First-principles data

At the r2SCAN+U level, Rb₂GaPuCl₆ (space group P2₁/c) shows a Pu atomic magnetic moment μ(Pu) of 4.71 μB.
According to r2SCAN, Y₅PtCu₂ (space group I4/mcm) has a Pt atomic magnetic moment μ(Pt) of 0.05 μB.
At the r2SCAN+U+rVV10 level, NaPbCrCl₆ (space group P3̄1c) shows a Cr atomic magnetic moment μ(Cr) of 2.74 μB.
According to r2SCAN+rVV10, C₁₇H₁₄CoN₂O₄ (space group P1̄) has a Co atomic magnetic moment μ(Co) of 2.55 μB.
According to r2SCAN, SrMnRuGe2 (space group I-4m2) has a Sr atomic magnetic moment μ(Sr) of -0.05 μB, a Mn atomic magnetic moment μ(Mn) of 3.39 μB, a Ru atomic magnetic moment μ(Ru) of -0.17 μB and a Ge atomic magnetic moment μ(Ge) of -0.08 μB.
According to r2SCAN, Na₂Cu(OH)₄ (space group Pna2₁) has a Cu atomic magnetic moment μ(Cu) of 0.68 μB.
According to r2SCAN, VFe3Pt12 (space group P4/mmm) has a V atomic magnetic moment μ(V) of 1.45 μB.
At the r2SCAN+U level, AlCrAsO₆ (space group P3̄1c) shows a Cr atomic magnetic moment μ(Cr) of 2.16 μB and an O atomic magnetic moment μ(O) of -0.10 μB.
At the r2SCAN+rVV10 level, K₂MnU₂Se₆ (space group C2/m) shows a Mn atomic magnetic moment μ(Mn) of 4.44 μB and a U atomic magnetic moment μ(U) of 2.07 μB.
According to r2SCAN, Pd₂ZrAl (space group P4/mmm) has a Zr atomic magnetic moment μ(Zr) of 0.31 μB.
According to r2SCAN, Sr₂ZnPtO₆ (space group I4/m) has a Pt atomic magnetic moment μ(Pt) of 0.59 μB.
According to r2SCAN, Ca₂LaPtO₆ (space group P2₁/c) has a Pt atomic magnetic moment μ(Pt) of 0.34 μB.
At the r2SCAN level, Fe₃Si (space group Immm) shows a Si atomic magnetic moment μ(Si) of -0.11 μB.
At the r2SCAN+U level, Bi₂ZnCrO₆ (space group P1) shows a Cr atomic magnetic moment μ(Cr) of 1.65 μB.
At the r2SCAN+U level, Mg2CoNpO6 (space group R3) shows a Co atomic magnetic moment μ(Co) of 2.58 μB and a Np atomic magnetic moment μ(Np) of 1.17 μB.
At the r2SCAN level, BaCa2MgPt (space group P4/mmm) shows a Ba atomic magnetic moment μ(Ba) of 0.20 μB and a Pt atomic magnetic moment μ(Pt) of 0.10 μB.
According to r2SCAN, Co₅In (space group Cmmm) has an In atomic magnetic moment μ(In) of -0.04 μB.
According to r2SCAN, Sc₆RuBi₂ (space group P6̄2m) has a Ru atomic magnetic moment μ(Ru) of 0.07 μB.
According to r2SCAN+rVV10, BaEuAu₂As₂ (space group P3̄m1) has a Eu atomic magnetic moment μ(Eu) of 6.84 μB.
At the r2SCAN level, CeEu₂Si₄ (space group Immm) shows a Ce atomic magnetic moment μ(Ce) of -0.89 μB and a Eu atomic magnetic moment μ(Eu) of 6.82 μB.
At the r2SCAN+U level, RbK₂VF₆ (space group P2₁/c) shows a V atomic magnetic moment μ(V) of 1.54 μB.
At the r2SCAN level, Li₂CrUSe₄ (space group P2/m) shows a Cr atomic magnetic moment μ(Cr) of 3.44 μB and a U atomic magnetic moment μ(U) of 2.27 μB.
According to r2SCAN, Ra₂EuTeO₆ (space group Fm3̄m) has a Eu atomic magnetic moment μ(Eu) of 6.57 μB and a Te atomic magnetic moment μ(Te) of 0.03 μB.
At the r2SCAN level, La₂Pt₃Al₉ (space group C2/c) shows a La atomic magnetic moment μ(La) of 0.09 μB.